Simulation summary

| Crystal | Space group | Theory | Spin magnetisation [T] |
|---|---|---|---|
| rhombohedral VWCrRh9 | R3m | r2SCAN + SOC | 0.12 |
| orthorhombic FePd4Ag | Pmmm | r2SCAN + SOC | 0.54 |
| tetragonal MnNiCu2 | I-4m2 | r2SCAN + SOC | 1.08 |